First-principles data

r2SCAN gives AuRh4Sn3Sr2 (space group P-4m2) an electric field gradient (EFG) V_zz at strontium nuclei of 1.34 ×10²¹ V/m², a Sr quadrupolar asymmetry parameter η_Q of 0.22, a magnitude of C_Q(Sr) of 9.88 MHz and a highest zero-field quadrupole resonance frequency of the Sr nuclei of 1.64 MHz.
r2SCAN+U gives F2MgMn2O8P2 (space group P-1) an electric field gradient (EFG) V_zz at magnesium nuclei of -1.17 ×10²¹ V/m², a Mg quadrupolar asymmetry parameter η_Q of 0.69, a magnitude of C_Q(Mg) of 5.64 MHz, a highest zero-field quadrupole resonance frequency of the Mg nuclei of 1.57 MHz, an electric field gradient (EFG) V_zz at phosphorus nuclei of -2.81 ×10²¹ V/m² and a P quadrupolar asymmetry parameter η_Q of 0.59.
r2SCAN+U gives Br4CuLi2 (space group C2/m) an electric field gradient (EFG) V_zz at lithium nuclei of 0.055 ×10²¹ V/m², a Li quadrupolar asymmetry parameter η_Q of 0.84, a magnitude of C_Q(Li) of 0.053 MHz, a highest zero-field quadrupole resonance frequency of the Li nuclei of 0.029 MHz, an electric field gradient (EFG) V_zz at copper nuclei of -12.2 ×10²¹ V/m² and a Cu quadrupolar asymmetry parameter η_Q of 0.05.
r2SCAN predicts that Ba3SrZn4 (space group P4/mmm) has an electric field gradient (EFG) V_zz at strontium nuclei of 2.07 ×10²¹ V/m², a Sr quadrupolar asymmetry parameter η_Q of 0.00, a magnitude of C_Q(Sr) of 15.3 MHz and a highest zero-field quadrupole resonance frequency of the Sr nuclei of 2.54 MHz.
r2SCAN gives YPd4Ge2 (space group P42/mnm) an electric field gradient (EFG) V_zz at yttrium nuclei of 3.89 ×10²¹ V/m², an Y quadrupolar asymmetry parameter η_Q of 0.70, an electric field gradient (EFG) V_zz at palladium nuclei of -4.58 ×10²¹ V/m², a Pd quadrupolar asymmetry parameter η_Q of 0.35, a magnitude of C_Q(Pd) of 73.1 MHz and a highest zero-field quadrupole resonance frequency of the Pd nuclei of 21.4 MHz.
r2SCAN gives H8IrKSr2 (space group P-3m1) an electric field gradient (EFG) V_zz at potassium nuclei of -0.38 ×10²¹ V/m², a K quadrupolar asymmetry parameter η_Q of 0.00, a magnitude of C_Q(K) of 0.557 MHz, a highest zero-field quadrupole resonance frequency of the K nuclei of 0.278 MHz, an electric field gradient (EFG) V_zz at strontium nuclei of -1.15 ×10²¹ V/m² and a Sr quadrupolar asymmetry parameter η_Q of 0.00.
r2SCAN+rVV10 gives K2NaH2IO6·4H2O (space group P-1) an electric field gradient (EFG) V_zz at sodium nuclei of -0.40 ×10²¹ V/m², a Na quadrupolar asymmetry parameter η_Q of 0.69, a magnitude of C_Q(Na) of 0.993 MHz, a highest zero-field quadrupole resonance frequency of the Na nuclei of 0.535 MHz, an electric field gradient (EFG) V_zz at iodine nuclei of 8.31 ×10²¹ V/m² and an I quadrupolar asymmetry parameter η_Q of 0.95.
r2SCAN+rVV10 gives Cl5OTe7W (space group Pcca) an electric field gradient (EFG) V_zz at tungsten nuclei of -7.23 ×10²¹ V/m², a W quadrupolar asymmetry parameter η_Q of 0.73, an electric field gradient (EFG) V_zz at oxygen nuclei of 0.62 ×10²¹ V/m², an O quadrupolar asymmetry parameter η_Q of 0.67, a magnitude of C_Q(O) of 0.385 MHz and a highest zero-field quadrupole resonance frequency of the O nuclei of 0.107 MHz.
r2SCAN predicts that K3NaO6Th2 (space group C2/c) has an electric field gradient (EFG) V_zz at sodium nuclei of 0.77 ×10²¹ V/m², a Na quadrupolar asymmetry parameter η_Q of 0.10, a magnitude of C_Q(Na) of 1.92 MHz and a highest zero-field quadrupole resonance frequency of the Na nuclei of 0.964 MHz.
r2SCAN+U gives BaCuP2O7 (space group P-1) an electric field gradient (EFG) V_zz at barium nuclei of -8.71 ×10²¹ V/m², a Ba quadrupolar asymmetry parameter η_Q of 0.33, a magnitude of C_Q(Ba) of 49.7 MHz, a highest zero-field quadrupole resonance frequency of the Ba nuclei of 25.3 MHz, an electric field gradient (EFG) V_zz at copper nuclei of -18.5 ×10²¹ V/m² and a Cu quadrupolar asymmetry parameter η_Q of 0.06.
r2SCAN gives Al3Ge2Hf3Pd (space group P-62m) an electric field gradient (EFG) V_zz at germanium nuclei of -5.31 ×10²¹ V/m², a Ge quadrupolar asymmetry parameter η_Q of 0.00, a magnitude of C_Q(Ge) of 25.2 MHz and a highest zero-field quadrupole resonance frequency of the Ge nuclei of 4.20 MHz.
r2SCAN+U gives Na6Co(SO4)4·4H2O (space group P-1) an electric field gradient (EFG) V_zz at cobalt nuclei of 10.6 ×10²¹ V/m², a Co quadrupolar asymmetry parameter η_Q of 0.83, a magnitude of C_Q(Co) of 108 MHz and a highest zero-field quadrupole resonance frequency of the Co nuclei of 21.3 MHz.